{"compound": "Rb2Cu3O4", "space_group": "C2/m", "method": "r2SCAN+U+rVV10", "modulus of rigidity (G) [GPa]": 22, "Young's modulus E [GPa]": 58}
{"compound": "GeO2N", "space_group": "P2/m", "method": "r2SCAN+rVV10", "modulus of rigidity (G) [GPa]": 22.8, "Young's modulus E [GPa]": 57.6, "Poisson's ratio": 0.26, "calculated density [g/cc]": 3.83, "bulk modulus B [GPa]": 22.3, "elastic anisotropy (universal index)": 17}
{"compound": "V4CSe5", "space_group": "C2/m", "method": "DFT-r2SCAN", "modulus of rigidity (G) [GPa]": 32.8, "Young's modulus E [GPa]": 75.0, "Poisson's ratio": 0.14, "calculated density [g/cc]": 5.66, "bulk modulus B [GPa]": 24.1, "elastic anisotropy (universal index)": 2.3}
{"compound": "MnPd3", "space_group": "P6_3/mmc", "method": "DFT-r2SCAN", "modulus of rigidity (G) [GPa]": 45.7, "Young's modulus E [GPa]": 125, "Poisson's ratio": 0.37, "calculated density [g/cc]": 10.4, "bulk modulus B [GPa]": 161, "elastic anisotropy (universal index)": 0.24}
{"compound": "La4V5Si4O22", "space_group": "P-1", "method": "r2SCAN+U", "modulus of rigidity (G) [GPa]": 77.7, "Young's modulus E [GPa]": 201, "Poisson's ratio": 0.29, "calculated density [g/cc]": 5.08, "bulk modulus B [GPa]": 163, "elastic anisotropy (universal index)": 0.30}
{"compound": "WRe2B", "space_group": "Cmcm", "method": "DFT-r2SCAN", "modulus of rigidity (G) [GPa]": 193, "Young's modulus E [GPa]": 494}
{"compound": "WAs2Te2", "space_group": "P3m1", "method": "r2SCAN+rVV10", "modulus of rigidity (G) [GPa]": 21, "Young's modulus E [GPa]": 52}
{"compound": "PaBN", "space_group": "Cmcm", "method": "DFT-r2SCAN", "modulus of rigidity (G) [GPa]": 153, "Young's modulus E [GPa]": 378}
{"compound": "Ag2MnF5", "space_group": "C2/c", "method": "r2SCAN+U", "modulus of rigidity (G) [GPa]": 15.9, "Young's modulus E [GPa]": 43.6, "Poisson's ratio": 0.38, "calculated density [g/cc]": 5.47, "bulk modulus B [GPa]": 55.4, "elastic anisotropy (universal index)": 2.0}
{"compound": "SiB2S3", "space_group": "Im-3", "method": "DFT-r2SCAN", "modulus of rigidity (G) [GPa]": 11, "Young's modulus E [GPa]": 29}
{"compound": "SrAg2GaSi", "space_group": "I4mm", "method": "DFT-r2SCAN", "modulus of rigidity (G) [GPa]": 34.6, "Young's modulus E [GPa]": 89.1, "Poisson's ratio": 0.29, "calculated density [g/cc]": 6.36, "bulk modulus B [GPa]": 70.0, "elastic anisotropy (universal index)": 0.47}
{"compound": "K4Ti3S14", "space_group": "C2/c", "method": "DFT-r2SCAN", "modulus of rigidity (G) [GPa]": 10.3, "Young's modulus E [GPa]": 26.4, "Poisson's ratio": 0.28, "calculated density [g/cc]": 2.44, "bulk modulus B [GPa]": 19.2, "elastic anisotropy (universal index)": 1.8}
{"compound": "Cs2NpO4", "space_group": "I4/mmm", "method": "DFT-r2SCAN", "modulus of rigidity (G) [GPa]": 24.0, "Young's modulus E [GPa]": 61.1, "Poisson's ratio": 0.27, "calculated density [g/cc]": 6.58, "bulk modulus B [GPa]": 40.0, "elastic anisotropy (universal index)": 3.1}
{"compound": "Sc3CoCu", "space_group": "Fmmm", "method": "DFT-r2SCAN", "modulus of rigidity (G) [GPa]": 23.2, "Young's modulus E [GPa]": 63.6, "Poisson's ratio": 0.37, "calculated density [g/cc]": 4.77, "bulk modulus B [GPa]": 81.7, "elastic anisotropy (universal index)": 2.0}
{"compound": "ScMg5In2", "space_group": "Amm2", "method": "DFT-r2SCAN", "modulus of rigidity (G) [GPa]": 18.9, "Young's modulus E [GPa]": 50.3, "Poisson's ratio": 0.33, "calculated density [g/cc]": 3.72, "bulk modulus B [GPa]": 49.9, "elastic anisotropy (universal index)": 1.5}
{"compound": "HfCu2Zn5", "space_group": "Immm", "method": "DFT-r2SCAN", "modulus of rigidity (G) [GPa]": 57.4, "Young's modulus E [GPa]": 148, "Poisson's ratio": 0.29, "calculated density [g/cc]": 9.16, "bulk modulus B [GPa]": 117, "elastic anisotropy (universal index)": 1.0}